Calculated properties

With HSE06 hybrid DFT, we obtain for N on C's site next to a vacancy of Si in 3C-SiC (F-43m) (remark: shallow levels aren't counted) a highest stable charge of 1 e and a lowest stable charge of -1 e.
Calculations on a substitutional C impurity at the O site in Ba3P6O6N8 (P-3) (host decomposition products as atomic reservoirs) with r2SCAN with HSE06 band edges (remark: further charges may be stable) yield a formation energy with Fermi level in mid gap of 4.25 eV.